According to r2SCAN+U, tetragonal MnHf(AsO₄)₂ (I4̄m2) has a largest local spin moment inside an integration sphere of 4.30 μ_B.